Calculated properties

## YIrAs (P-62m)
DFT (r2SCAN) results
imaginary part of the dielectric constant due to interband transitions at 3 eV: 15
imaginary part of the dielectric constant due to interband transitions at 5 eV: 11

## LiScSi2O6 (C2/c)
DFT (r2SCAN) results
3d-projected electron count per Sc site in the occupied bands: 1.2
occupied Sc 3d band center relative to the valence band maximum: -2.61 eV
3p-projected electron count per Si site in the occupied bands: 0.9
occupied Si 3p band center relative to the valence band maximum: -4.05 eV
2p-projected electron count per O site in the occupied bands: 5.1
occupied O 2p band center relative to the valence band maximum: -2.23 eV

## Eu3O(OH)4 (P-3m1)
r2SCAN+rVV10 results
R at λ = 450 nm: 9 %
R at λ = 550 nm: 11 %
R at λ = 633 nm: 11 %
R at λ = 650 nm: 11 %

## CrPd5Au6 (Immm)
DFT (r2SCAN) results
chromium 3d density of states at the Fermi energy per eV per chromium atom: 1.08
palladium 4d density of states at the Fermi energy per eV per palladium atom: 0.44
gold 5d density of states at the Fermi energy per eV per gold atom: 0.13